Calculated properties

formula & space group & theory & result \\
\hline
Ca$_{3}$In$_{8}$Zn$_{3}$ & Immm & r²SCAN & ρλ along the worst axis 21.6 ×10⁻¹⁶ Ω m² \\
Au$_{8}$Ga$_{4}$La & I4/mmm & r²SCAN & ρλ along the worst axis 17.0 ×10⁻¹⁶ Ω m² \\
Al$_{11}$CuLa & C2/m & r²SCAN & ρλ along the worst axis 12.6 ×10⁻¹⁶ Ω m² \\
Ca$_{2}$Ir$_{2}$Mg & Immm & r²SCAN & ρλ along the worst axis 32.9 ×10⁻¹⁶ Ω m²; spin polarisation of the current 4 % \\
CoNi$_{2}$ & Cmcm & r²SCAN & ρλ along the worst axis 7.16 ×10⁻¹⁶ Ω m²; spin polarisation of the current 59 % \\
BaCuIrNi & R3m & r²SCAN & ρλ along the worst axis 125 ×10⁻¹⁶ Ω m² \\
AgBaIn$_{2}$Ir & P4/mmm & r²SCAN & ρλ along the worst axis 43.4 ×10⁻¹⁶ Ω m² \\
AuCaGaMg & Amm2 & r²SCAN & ρλ along the worst axis 22.3 ×10⁻¹⁶ Ω m² \\
FeIr$_{9}$Zr$_{2}$ & P4/mmm & r²SCAN & ρλ along the worst axis 13.5 ×10⁻¹⁶ Ω m²; spin polarisation of the current -7 % \\
Hf$_{2}$N$_{3}$Y & Immm & r²SCAN & ρλ along the worst axis 10.5 ×10⁻¹⁶ Ω m² \\
Ca4CuAg & C2/c & r²SCAN & ρλ along the worst axis 27.6 ×10⁻¹⁶ Ω m² \\
NiPt$_{2}$Sn$_{8}$ & P$\bar{1}$ & r²SCAN & ρλ along the worst axis 28.0 ×10⁻¹⁶ Ω m² \\
B$_{6}$Mg$_{2}$W & P6/mmm & r²SCAN & ρλ along the worst axis 38.9 ×10⁻¹⁶ Ω m² \\
AsBa$_{2}$Ge$_{3}$Pd$_{4}$ & P$\bar{4}$m2 & r²SCAN & ρλ along the worst axis 61.1 ×10⁻¹⁶ Ω m² \\
Bi$_{2}$CaCu & P4/nmm & r2SCAN+rVV10 & ρλ along the worst axis 34.9 ×10⁻¹⁶ Ω m² \\
LaAu4InAl2 & R-3m & r²SCAN & ρλ along the worst axis 40.3 ×10⁻¹⁶ Ω m² \\
AuCu$_{8}$Ni$_{2}$ & C2/m & r²SCAN & ρλ along the worst axis 9.28 ×10⁻¹⁶ Ω m² \\
Ag$_{8}$Mg$_{3}$ & C2/m & r²SCAN & ρλ along the worst axis 11.0 ×10⁻¹⁶ Ω m² \\
MgHf2P3 & P-3m1 & r²SCAN & ρλ along the worst axis 61.6 ×10⁻¹⁶ Ω m² \\
CCa$_{2}$Ir$_{2}$Si$_{2}$ & C2/m & r²SCAN & ρλ along the worst axis 46.2 ×10⁻¹⁶ Ω m² \\
CaGaPd & Pnma & r²SCAN & ρλ along the worst axis 25.1 ×10⁻¹⁶ Ω m² \\